Simulation summary

formula	space group	measured	theory	remark	result
C15H8Cl4N2O	P-1	-	DFT-HSE06	-	computed direct gap Eg^dir 3.34 eV; computed E_gap with SO coupling 3.31 eV
Mn(VO)2(PO4)2	P21/c	-	DFT-HSE06	-	computed direct gap Eg^dir 3.17 eV
Mg2HfO4	R-3m	-	DFT-HSE06	-	computed direct gap Eg^dir 5.63 eV
Na2HoPuTe4	P2/m	-	r2SCAN+rVV10	4f levels left out	computed direct gap Eg^dir 0.89 eV
CaMg2As2	P-3m1	-	DFT-HSE06	-	computed direct gap Eg^dir 2.42 eV; computed E_gap with SO coupling 1.84 eV
C10H15NO2S	P2_1	-	DFT-HSE06	-	computed direct gap Eg^dir 6.16 eV; computed E_gap with SO coupling 6.14 eV
Na3AcNp2Te6	C2/m	-	DFT-HSE06	-	computed direct gap Eg^dir 1.92 eV
AgHg2FeTe4	I-42m	-	DFT-HSE06	-	computed direct gap Eg^dir 0.85 eV
AmOCl	P4/nmm	-	DFT-HSE06	-	computed direct gap Eg^dir 2.26 eV
Na2Ag2ThSe4	C2/m	-	DFT-HSE06	-	computed direct gap Eg^dir 1.85 eV; computed E_gap with SO coupling 1.83 eV; computed SOC-corrected minimum direct gap 1.83 eV
Co2OF3	C2/m	-	DFT-HSE06	-	computed direct gap Eg^dir 2.16 eV
Na3MnTi2Se6	P-1	-	DFT-HSE06	-	computed direct gap Eg^dir 1.25 eV
CsTmZnS3	Cmcm	-	DFT-HSE06	4f levels left out	computed direct gap Eg^dir 3.74 eV
PtAlTaO6	P4_2nm	-	DFT-HSE06	-	computed direct gap Eg^dir 2.98 eV; computed E_gap with SO coupling 2.83 eV; computed SOC-corrected minimum direct gap 3.05 eV
K2PtH6	Fm-3m	-	DFT-HSE06	-	computed direct gap Eg^dir 5.17 eV; computed E_gap with SO coupling 4.86 eV; computed SOC-corrected minimum direct gap 5.01 eV
NaScBr3	P-1	-	DFT-HSE06	-	computed direct gap Eg^dir 1.18 eV
KHfS3	C2/c	-	r2SCAN+rVV10	-	computed direct gap Eg^dir 2.01 eV; computed E_gap with SO coupling 1.98 eV
Ca2NF	Fd-3m	-	GW (G0W0 from r2SCAN)	-	computed direct gap Eg^dir 3.60 eV; quasiparticle weight at the valence band maximum 0.74; quasiparticle weight at the conduction band minimum 0.83
HoP5	P2_1/m	-	DFT-HSE06	4f levels left out	computed direct gap Eg^dir 1.35 eV
CdIn4P4Se	R3m	-	DFT-HSE06	-	computed direct gap Eg^dir 1.25 eV
rock-salt PbTe	Fm-3m	smallest direct gap = 0.32 eV (rocksalt, 300 K, direct), density = 8.16 g/cm³ (altaite, 293 K)	HSE06+D3	-	computed direct gap Eg^dir 1.02 eV; density 8.52 g/cm3
Bi4V2O11	P-1	-	GW (G0W0 from r2SCAN)	-	computed direct gap Eg^dir 3.72 eV; quasiparticle weight at the valence band maximum 0.76; quasiparticle weight at the conduction band minimum 0.74; computed E_gap with SO coupling 3.64 eV; computed SOC-corrected minimum direct gap 3.64 eV
Ti3PS3	I4132	-	DFT-HSE06	-	computed direct gap Eg^dir 0.38 eV; computed E_gap with SO coupling 0.13 eV; computed SOC-corrected minimum direct gap 0.36 eV
CsBaCrH6	P3m1	-	DFT-HSE06	-	computed direct gap Eg^dir 4.31 eV
Nd2Hf2O5S2	I4/mmm	-	DFT-HSE06	4f levels left out	computed direct gap Eg^dir 3.35 eV; computed E_gap with SO coupling 3.27 eV; computed SOC-corrected minimum direct gap 3.27 eV
MgHfCl6	P-31c	-	DFT-HSE06	-	computed direct gap Eg^dir 5.49 eV
Cs11Tl6Cl29	C2/m	-	DFT-HSE06	-	computed direct gap Eg^dir 2.50 eV; computed E_gap with SO coupling 2.46 eV; computed SOC-corrected minimum direct gap 2.50 eV
WO3	P6_3/m	WO3 (P21/c): smallest direct gap = 3.5 eV (direct optical gap, photoelectrochemical), density = 7.16 g/cm³	DFT-HSE06	-	computed direct gap Eg^dir 4.99 eV; density 6.18 g/cm3; energy relative to competing phases 126 meV atom⁻¹
Na5CmO4	Immm	-	DFT-r2SCAN	-	computed direct gap Eg^dir 1.50 eV
Ag2MgGeS4	I-4	-	GW (G0W0 from r2SCAN)	-	computed direct gap Eg^dir 2.64 eV; quasiparticle weight at the valence band maximum 0.76; quasiparticle weight at the conduction band minimum 0.80; computed E_gap with SO coupling 2.63 eV; computed SOC-corrected minimum direct gap 2.63 eV
CuBeAlSi2S7	P3_1	-	DFT-HSE06	-	computed direct gap Eg^dir 2.93 eV
Ag2HgGeSeS3	Pc	-	DFT-HSE06	-	computed direct gap Eg^dir 1.35 eV; computed E_gap with SO coupling 1.34 eV